DD-RSH-CAM run on Tl2SiS3 (P-1, triclinic), S_Tl center, Wyckoff 2i, at 0.06 0.11 0.17 in direct coordinates finished: (+/-) level relative to the valence band maximum = 1.24 eV, (+/-) level's depth below the conduction band minimum = 1.68 eV
r2SCAN + SOC run on ScFeIr (Imma, orthorhombic) finished: magnetocrystalline anisotropy constant = 4.87 MJ/m³, magnetic anisotropy energy (MAE) = 1.4 meV per magnetic atom, μ₀H_a = 19 T, dimensionless magnetic hardness (κ) = 3.94, upper limit of the energy product = 79 kJ/m³, magnetic polarization J (spin only) = 0.63 T